According to DFT-r2SCAN, ZrTaIr6 (P4/mmm) has an unscreened free-carrier plasma energy ħω_p of 5.60 eV, a lowest plasmon frequency of 14.04 eV, a solar absorptivity of the opaque material of 42 %, a luminous transmittance T_lum for a 10 nm thin film of 17 %, an energy width ΔE of the hyperbolic window of 0.00 eV and a mean ε2 over 800–2500 nm (interband only, no Drude term) of 30.

According to DFT-r2SCAN, α-PbF2 (Pnma) has a C11 of 79.0 GPa, a C12 of 39.5 GPa, a C13 of 31.8 GPa, a C22 of 91.1 GPa, a C23 of 38.1 GPa and a C33 of 79.9 GPa.